First-principles data

Within PET-OMat, anharmonic (SCPH), on a structure that the potential relaxed and DFT didn't, TlAgHgTeSe (space group Pnma) (temperature: 600) is found to have a vibrational free energy at 600 K by SCPH in a learned potential of -311.1 meV per atom, a temperature from which it is stable by SCPH in a learned potential of 0.0 K and an anharmonicity σ, without zero-point motion, at 600 K by SCPH in a learned potential of 0.62.